Formula	Symmetry	Method	Magnetic moment [μB/formula unit]
KMn2PS	I4mm, #107	r2SCAN+rVV10	0.00
ThZrO4	C2/c, #15	r2SCAN meta-GGA	0.00
ZrPtPb	F-43m	r2SCAN meta-GGA	0.00
CoSiTe	P21/c	r2SCAN meta-GGA	0.00
Sc2Cu	I4/mcm, #140	r2SCAN meta-GGA	1.27
CrMoO6	P4/mmm, #123	PW91+U	0.01
CsLa2H2S2	P-3m1, #164	r2SCAN meta-GGA	0.00
MoCr2MnAl2	P4mm, #99	r2SCAN meta-GGA	1.15